Computed values

Q: What does PBEsol+DMFT give for Y₂Co₅P₂ (yttrium cobalt phosphide) [P4/mmm] (+3% biaxial strain in the (001) plane, other dimensions held)?
A: The coefficient of the T-linear term in the electronic heat capacity is 28.359 mJ/(mol K²).

Q: What does DFT (r2SCAN) give for intermetallic Ta₄Cu₃ [P6/mmm]?
A: The E above hull is 25 meV per atom, the energy of cohesion is 6.20 eV/atom, the density of states at the Fermi level is 0.68 per eV per atom, the bare Sommerfeld coefficient is 11.20 mJ/(mol K²), the density ρ is 14.33 g/cm^3 and the heat of formation with spin-orbit effects included is 0.020 eV/atom.

Q: What does r2SCAN+U give for NiCo₂F₆ (nickel cobalt fluoride) [P4₂/mnm]?
A: The constant-volume heat capacity at 50 K is 28.8 J/(mol K), the constant-volume heat capacity at 100 K is 86.4 J/(mol K), the constant-volume heat capacity at 200 K is 160.2 J/(mol K), the constant-volume heat capacity at 298 K is 189.9 J/(mol K), the constant-volume heat capacity at 600 K is 215.1 J/(mol K) and the constant-volume heat capacity at 1000 K is 220.5 J/(mol K).

Task: estimate the PBEsol+DMFT result for intermetallic NbSn₂ [I4/mmm].
Answer: coefficient of the T-linear term in the electronic heat capacity 3.024 mJ/(mol K²)

Task: estimate the DFT (r2SCAN) result for Cu4ScS4 [I-42m].
Answer: E above hull 118 meV per atom, energy of cohesion 4.19 eV/atom, density of states at the Fermi level 0.64 per eV per atom, bare Sommerfeld coefficient 13.59 mJ/(mol K²) and density ρ 4.42 g/cm^3

Task: estimate the DFT (r2SCAN) result for intermetallic Ca₂Ir₃PdGa₄ [P4̄m2].
Answer: E above hull 0.0 meV per atom, energy of cohesion 4.81 eV/atom, density of states at the Fermi level 0.35 per eV per atom, bare Sommerfeld coefficient 8.3 mJ/(mol K²), density ρ 9.50 g/cm^3 and heat of formation with spin-orbit effects included -0.687 eV/atom

Q: What does DFT (r2SCAN) give for Sr2UPuN4 [P2/m]?
A: The energy of cohesion is 5.35 eV/atom, the density of states at the Fermi level is 0.21 per eV per atom, the bare Sommerfeld coefficient is 4.00 mJ/(mol K²), the density ρ is 8.91 g/cm^3 and the heat of formation with spin-orbit effects included is -1.444 eV/atom.

Task: estimate the DFT (r2SCAN) result for intermetallic CrRu₄Al₃ [P4/mmm].
Answer: E above hull 14 meV per atom, energy of cohesion 5.47 eV/atom, density of states at the Fermi level 0.60 per eV per atom, bare Sommerfeld coefficient 11.28 mJ/(mol K²) and density ρ 8.45 g/cm^3

Q: What does DFT (r2SCAN) give for intermetallic Sc₂CuGa [P4/mmm]?
A: The E above hull is 19 meV per atom, the energy of cohesion is 4.18 eV/atom, the density of states at the Fermi level is 0.58 per eV per atom, the bare Sommerfeld coefficient is 5.52 mJ/(mol K²) and the density ρ is 5.19 g/cm^3.

Task: estimate the r2SCAN+rVV10 result for MgCdSn₂P₄ (magnesium cadmium tin phosphide) [I4̄].
Answer: vib. entropy (50 K) 32.0 J/(mol K), vib. entropy (100 K) 83.2 J/(mol K), vib. entropy (200 K) 174.4 J/(mol K), vib. entropy (298 K) 241.6 J/(mol K), vib. entropy (600 K) 372.8 J/(mol K) and vib. entropy (1000 K) 472.8 J/(mol K)

Task: estimate the DFT (r2SCAN) result for GeSi5C6 [C222].
Answer: lowest ω_opt(Γ) (< 0 if imaginary) 255.6 1/cm, mean coefficient of linear thermal expansion at T = 300 K 2.506 10⁻⁶/K, mode-averaged Grüneisen parameter at T = 300 K 0.767, heat capacity at constant pressure (300 K) 166.0 J/(mol K) and entropy at 298.15 K 107.46 J/(mol K)

Q: What does DFT (r2SCAN) give for CaOSZn [Cmc2₁]?
A: The constant-volume heat capacity at 50 K is 16.8 J/(mol K), the constant-volume heat capacity at 100 K is 44.8 J/(mol K), the constant-volume heat capacity at 200 K is 74.8 J/(mol K), the constant-volume heat capacity at 298 K is 86.4 J/(mol K), the constant-volume heat capacity at 600 K is 96.0 J/(mol K) and the constant-volume heat capacity at 1000 K is 98.4 J/(mol K).

Measurements on Cr2CuO4 (I41/amd) find a heat capacity of 148.08 J/(mol K) (298 K).
Q: What does r2SCAN+U, quasi-harmonic to first order, at constant pressure, with the electrons' part, if any give for tetragonal Cr₂CuO₄ [I4₁/amd]?
A: The heat capacity at constant pressure at 300 K (r2SCAN+U) is 130.9 J/(mol K).

Task: estimate the r2SCAN+rVV10 result for monoclinic S₃Ta.
Answer: constant-volume heat capacity at 50 K 16.4 J/(mol K), constant-volume heat capacity at 100 K 42.4 J/(mol K), constant-volume heat capacity at 200 K 75.2 J/(mol K), constant-volume heat capacity at 298 K 87.2 J/(mol K), constant-volume heat capacity at 600 K 96.4 J/(mol K) and constant-volume heat capacity at 1000 K 98.4 J/(mol K)

Task: estimate the r2SCAN+rVV10 result for Ag₂Cl₆F [C2/c].
Answer: E above hull 106 meV per atom, energy of cohesion 2.15 eV/atom, density of states at the Fermi level 0.50 per eV per atom, bare Sommerfeld coefficient 10.62 mJ/(mol K²) and density ρ 3.33 g/cm^3

Q: What does DFT (r2SCAN) give for Ta3V2Mo [Cmmm]?
A: The E above hull is 72 meV per atom, the energy of cohesion is 6.55 eV/atom, the density of states at the Fermi level is 0.84 per eV per atom, the bare Sommerfeld coefficient is 11.94 mJ/(mol K²), the density ρ is 12.59 g/cm^3 and the heat of formation with spin-orbit effects included is -0.087 eV/atom.

Task: estimate the r2SCAN+rVV10 result for KTlBr₄ (potassium thallium bromide) [Pnna].
Answer: vib. entropy (50 K) 82.8 J/(mol K), vib. entropy (100 K) 159.0 J/(mol K), vib. entropy (200 K) 253.2 J/(mol K), vib. entropy (298 K) 310.8 J/(mol K), vib. entropy (600 K) 414.0 J/(mol K) and vib. entropy (1000 K) 490.2 J/(mol K)

Q: What does first-order quasi-harmonic phonons in HSE06 (with r2SCAN's k-mesh correction) give for La3AlO6 [Cmc21]?
A: The K_R (300 K, HSE06) is 113.1 GPa, the HSE06 average coefficient of linear thermal expansion between 300 and 1000 K is 10.9 10⁻⁶/K, the HSE06 direction-averaged linear CTE at 300 K is 9.9 10⁻⁶/K, the thermodynamic Grüneisen parameter at 300 K calculated with the HSE06 hybrid functional is 1.63, the constant-pressure heat capacity C_p at 300 K (HSE06) is 203 J/(mol K) and the HSE06 thermal pressure coefficient at 300 K is 3.48 MPa/K.

Task: estimate the r2SCAN+rVV10 result for LiBH₄·H₂O [P2₁/c].
Answer: constant-volume heat capacity at 50 K 15.3 J/(mol K), constant-volume heat capacity at 100 K 41.4 J/(mol K), constant-volume heat capacity at 200 K 80.1 J/(mol K), constant-volume heat capacity at 298 K 102.6 J/(mol K), constant-volume heat capacity at 600 K 144.9 J/(mol K) and constant-volume heat capacity at 1000 K 175.5 J/(mol K)

Q: What does ab initio molecular dynamics (r2SCAN, at a learned potential's melting point) give for SrAg₂Ge₂ (strontium silver germanide) [I4/mmm]?
A: The melting enthalpy ΔH_m from first-principles molecular dynamics is 114.5 kJ/mol, the ΔV_fus/V_solid is 10.2 %, the volume of the solid at the calculated melting point from ab initio molecular dynamics is 23.08 Å³/atom, the melt density from ab initio molecular dynamics at the calculated melting temperature is 5.86 g/cm^3, the atom-averaged self-diffusivity of the melt at the predicted melting point from first-principles molecular dynamics is 1.9 10⁻⁵ cm²/s and the AIMD density of states at the Fermi level of the liquid at the calculated melting point is 0.38 per eV and atom.

When Rh (Fm-3m) is measured, the standard entropy is 7.542 cal/(mol K) (298.15 K).
Task: estimate the PET-OMAD-S (machine-learned potential) result for hcp Rh [P63/mmc].
Answer: entropy at 298.15 K 30.84 J/(mol K)

In experiments on Fe (Im-3m), the heat capacity is 25.1 J/(mol K) (solid). In experiments on Fe (bcc, Im-3m), the linear thermal expansion coefficient is 12 10⁻⁶/K (298 K) and the Grüneisen parameter is 1.67 (293 K). In experiments on Fe (cubic), the linear thermal expansion coefficient is 11.5 10⁻⁶/K (273 to 293 K). In experiments on Fe (α, bcc, Im-3m), the linear thermal expansion coefficient is 12.3 10⁻⁶/K (273 to 373 K).
Q: What does DFT (LDA) give for hcp Fe?
A: The lowest ω_opt(Γ) (< 0 if imaginary) is 254.1 1/cm, the mean coefficient of linear thermal expansion at T = 300 K is 6.911 10⁻⁶/K, the linear thermal expansion coefficient perpendicular to the c axis at 300 K is 5.676 10⁻⁶/K, the c-axis coefficient of thermal expansion (CTE) at 300 K is 9.382 10⁻⁶/K, the mode-averaged Grüneisen parameter at T = 300 K is 1.851 and the heat capacity at constant pressure (300 K) is 22.87 J/(mol K).

Task: estimate the DFT (r2SCAN) result for intermetallic CaCuZnGa₂ [I4̄m2].
Answer: E above hull 41 meV per atom, energy of cohesion 2.99 eV/atom, density of states at the Fermi level 0.39 per eV per atom, bare Sommerfeld coefficient 4.65 mJ/(mol K²) and density ρ 5.64 g/cm^3

Task: estimate the PBEsol+DMFT result for intermetallic MgHf₂Ti [P4/mmm].
Answer: coefficient of the T-linear term in the electronic heat capacity 11.660 mJ/(mol K²)

Task: estimate the r2SCAN+rVV10 result for K₂Cu₂UTe₄ (potassium copper uranium telluride) [C2/m].
Answer: E above hull 0.0 meV per atom, energy of cohesion 3.77 eV/atom, density of states at the Fermi level 0.27 per eV per atom, bare Sommerfeld coefficient 5.67 mJ/(mol K²), density ρ 5.92 g/cm^3 and heat of formation with spin-orbit effects included -0.865 eV/atom

Task: estimate the DFT (r2SCAN) result for La2RuZn2 [C2/m].
Answer: E above hull 53 meV per atom, energy of cohesion 3.76 eV/atom, density of states at the Fermi level 0.64 per eV per atom, bare Sommerfeld coefficient 7.55 mJ/(mol K²) and density ρ 7.17 g/cm^3

Q: What does DFT (r2SCAN) give for La3RuPd2 [P4/mmm]?
A: The E above hull is 59 meV per atom, the energy of cohesion is 4.97 eV/atom, the density of states at the Fermi level is 0.48 per eV per atom, the bare Sommerfeld coefficient is 6.78 mJ/(mol K²) and the density ρ is 8.47 g/cm^3.

Q: What does r2SCAN, harmonic, at constant volume give for Y₂Ga₃Si (yttrium gallium silicide) [Pmm2]?
A: The isochoric heat capacity at 298 K from r2SCAN harmonic lattice dynamics is 139.2 J/(mol K).

Task: estimate the DFT (r2SCAN) result for intermetallic Hf₃ZnIn₂ [P4/mmm].
Answer: E above hull 30 meV per atom, energy of cohesion 4.46 eV/atom, density of states at the Fermi level 0.54 per eV per atom, bare Sommerfeld coefficient 7.62 mJ/(mol K²), density ρ 11.42 g/cm^3 and heat of formation with spin-orbit effects included -0.234 eV/atom

Q: What does PBEsol+DMFT give for HfSe₃TeV [Pm]?
A: The coefficient of the T-linear term in the electronic heat capacity is 39.300 mJ/(mol K²).

Q: What does DFT (r2SCAN) give for HgInSbSe [R3m]?
A: The lowest ω_opt(Γ) (< 0 if imaginary) is 21.70 1/cm, the heat capacity at constant pressure (300 K) is 97.88 J/(mol K) and the entropy at 298.15 K is 190.48 J/(mol K).

Q: What does DFT (r2SCAN) give for NASICON-type MgO₂₄P₆Ti₄?
A: The vib. entropy (50 K) is 28 J/(mol K), the vib. entropy (100 K) is 116 J/(mol K), the vib. entropy (200 K) is 329 J/(mol K), the vib. entropy (298 K) is 525 J/(mol K), the vib. entropy (600 K) is 987 J/(mol K) and the vib. entropy (1000 K) is 1393 J/(mol K).